1. VAu [P21/m, no. 11]: r2SCAN+SOC cell volume (Z = 2) 61.61 Å³
2. Na9(N3)Cl8 [C2/m, no. 12]: r2SCAN conventional cell volume (40 atoms) 832.4 Å³
3. vanadium(III) oxybromide [Pmmn, no. 59]: PBE volume of the conventional unit cell 123.1 Å³, number of formula units Z 2, volume per atom 20.52 Å³
4. ZrAuLi2 [Pmm2, no. 25]: PBEsol unit-cell volume 71.04 Å³, number of formula units Z 1, volume per atom 17.76 Å³
5. TaNb3As4 [C2, no. 5]: LDA volume of the conventional unit cell 269.8 Å³, number of formula units Z 2
6. BaPdCu [P-6m2]: r2SCAN volume of the conventional unit cell 75.18 Å³, number of atoms in the cell 3
7. Sc5Ga3 [P4/mmm, no. 123]: PBEsol conventional cell volume (8 atoms) 156.8 Å³
8. ScPTe [P4/nmm, no. 129]: SCAN+rVV10 unit cell volume 135.4 Å³, number of formula units Z 2
9. AgZn2GaO4 [Ama2, no. 40]: SevenNet-0 (machine-learned potential) cell volume V (Z = 4) 424.8 Å³
10. Co5Rh6Ge [P-3m1, no. 164]: r2SCAN unit cell volume 153.6 Å³, number of formula units Z 1
11. Ag2Cu5 [C2/c, no. 15]: EAM (force field) unit cell volume 384.8 Å³, number of formula units Z 4
12. Bi2CuAlS5 [P21/m, no. 11]: r2SCAN+rVV10 volume of the unit cell (Z = 2) 411.8 Å³, volume per atom 22.88 Å³
13. BVO4 [I-4, no. 82]: PBE conventional cell volume 184.4 Å³, number of formula units Z 2
14. iron aluminate spinel: rVV10 unit cell volume (Z = 8) 557.8 Å³
15. Cs2Nd2(SeO3)(TeO3)I4 [P1, no. 1]: HSE06 conventional cell volume 471.0 Å³, number of formula units Z 1
16. TaFeNi2 [P4/mmm, no. 123]: r2SCAN+rVV10 conventional cell volume 47.96 Å³, number of formula units Z 1
17. SnPbS4 [P21/c, no. 14]: PET-OMat-S (machine-learned potential) cell volume (12 atoms) 329.6 Å³
18. MgZn3SeSTe2 [C2, no. 5]: PBEsol unit cell volume (32 atoms) 804.4 Å³
19. NbTeI [R3m]: r2SCAN+rVV10 unit cell volume (hexagonal axes) 250.9 Å³, number of formula units Z 3
20. Al2HfSe5 [R3m, no. 160]: r2SCAN+rVV10 volume of the conventional unit cell (hexagonal axes) 1716 Å³, number of atoms in the cell 72
21. MgCu2HfTe4 [I-42m]: PBEsol conventional cell volume (16 atoms) 464.8 Å³
22. SrSn3Te4 [P4/mmm]: r2SCAN+rVV10 volume of the conventional unit cell (Z = 1) 266.0 Å³
23. Ag8Sn [I4/mmm, no. 139]: r2SCAN unit cell volume (18 atoms) 323.1 Å³
24. Y2Ir2Al [Immm, no. 71]: PBEsol unit-cell volume 197.0 Å³, number of atoms in the cell 10